Computed values

At the HSE06 level, BeCd3SeTe3 in Cm shows a bulk modulus B0 of 45 GPa.